Calculated properties

Crystal, Space group, Theory, Result
rhombohedral KHF2, "R-3m, No. 166", r²SCAN, H–F nearest-neighbor distance 1.14 Å; K–F nearest-neighbor distance 2.66 Å
monoclinic Nb2Hf2B3, "C2/m, No. 12", GGA-PBEsol, cell volume per atom 14.4 Å³/atom
orthorhombic InAg2Ba6, "Immm, No. 71", r²SCAN, second-order elastic constant C44 9.6 GPa; second-order elastic constant C55 8.1 GPa; second-order elastic constant C66 8.8 GPa
monoclinic Tl2Li3Br5, "C2/m, No. 12", GGA-PBEsol, cell volume per atom 26.6 Å³/atom